At the GGA-PBEsol level, a neutral Y vacancy in YNi4As2 [P42/mnm] (28-atom cell) shows a density of electronic states g(E) within roughly 0.4 eV on either side of the Fermi level of 0.788 states/eV per atom.
According to r²SCAN, tetragonal strontium nitride fluoride (Sr2NF) [I4_1/amd] has an electron band mass of 0.34 m_0.
According to r²SCAN, hexagonal YFe4B [P6/mmm] has a compression modulus of 150 GPa.
At the LDA level, a sheet of CaPS3 [C2/m] (2 layers) shows a cleaving energy of 0.13 J/m².
At the r²SCAN level, tin-119 Mössbauer spectra of orthorhombic La4IrSn8 [Pmm2] shows a ⟨δ⟩ relative to CaSnO3 or SnO2 of 2.11 mm/s.
At the r2SCAN+U and HSE06 level, tetragonal VWO4 [I4_1md] (remark: has imaginary modes) shows an electronic part of the relative permittivity (εel) of 6.03, a refractive index of 2.46, a birefringence Δn of 0.079, a reflectivity below the band gap of 0.177, an electronic part of the polarisability (αel) of 9.80 Å³ per formula unit and a maximum polar LO phonon wavenumber of 811 1/cm.
According to r2SCAN+rVV10, monoclinic GeSe2F5 [C2/m] has a G of 16.4 GPa, a Young's modulus of 42.1 GPa, a Poisson ratio of 0.29, a D_calc of 4.24 g cm⁻³, a bulk modulus B of 22.9 GPa and a universal elastic anisotropy index of 16.
According to r2SCAN + SOC, gray As [R-3m] (remark: The undoped crystal's own electrons and holes change the coefficient by 10 μV/K or more up to 10²⁰ per cm³ at 300 K, up to 10²¹ at 600 K and up to 10²¹ at 900 K, and the second set's often at heavier doping and lower temperature too. Those values hang on the overlap, and on giving electrons and holes the same relaxation time. r2SCAN can close a real gap. HSE06 gives these bands no gap) has a thermoelectric power of the undoped crystal at 300 K with density-of-states scattering of 5 uV/K, a thermoelectric power of the undoped crystal at 600 K with density-of-states scattering of 10 uV/K and a thermoelectric power of the undoped crystal at 900 K with density-of-states scattering of 14 uV/K.
At the r²SCAN level, orthorhombic LaNi2Si [Cmcm] shows an ε2 at 3 eV excluding the intraband (Drude) term of 11 and an ε2 at 5 eV excluding the intraband (Drude) term of 7.2.
According to r2SCAN with HSE06 band edges, an In/O-terminated diamond (111) Schottky junction (remark: this method failed its lab check) has a φBn of 4.15 eV and a φBp of 1.14 eV.
At the an estimate of Ce³⁺'s light (r2SCAN+U ΔSCF and a learned potential's force constants) level, monoclinic NaLi3CaGd4Mg3Si4O16F8 [C2] shows a Ce(III) luminescence Stokes shift (est.) of 0.38 eV and an estimated FWHM of each of the two Ce³⁺ emission bands at 300 K of 262 meV.
According to r2SCAN+rVV10, RaIF [P4/nmm] has a Pugh's ductility index (B/G) of 2.04, a speed of sound (longitudinal) of 2.93 km/s, a transverse elastic wave velocity vt of 1.59 km/s, a vm of 1.78 km/s, a θ_Debye of 169 K and a minimum phonon thermal conductivity of 0.35 W/(m K).